Calculated properties

r2SCAN run on hexagonal LaPd2Al3 (P6/mmm) finished: cell volume (Z = 1) = 111.5 Å³